DFT results

| crystal | space group | method | result |
|---|---|---|---|
| hexagonal Mo<sub>3</sub>Ba<sub>2</sub>As<sub>3</sub> | P-6m2, #187 | r2SCAN | cell volume V 388.6 Å³; number of atoms in the cell 16; volume per atom 24.29 Å³ |
| tetragonal Sn<sub>3</sub>Mg<sub>2</sub>O<sub>5</sub> | I-4m2, #119 | PBEsol | cell volume V 326.4 Å³; number of formula units Z 2 |
| Li4In3GaSe8 | R3m | PBE | cell volume V (hexagonal axes) 1263 Å³; number of formula units Z 3 |
| Na2AgAuSe2 | P-6m2 | WC | cell volume V 135.1 Å³; number of formula units Z 1 |
| trigonal AlBN<sub>2</sub> | P3m1, #156 | PBEsol | cell volume V (Z = 1) 32.84 Å³; volume per atom 8.210 Å³ |
| Pb2CGe | R3m | PBEsol | cell volume V (hexagonal axes, Z = 3) 296.4 Å³ |
| Zn2SiS4 | I-42m | HSE06 | cell volume V 295.1 Å³; number of formula units Z 2 |
| monoclinic V<sub>3</sub>TeI<sub>4</sub>Cl<sub>3</sub> | Cm, #8 | r2SCAN+U+rVV10 | cell volume V 646.4 Å³; number of formula units Z 2 |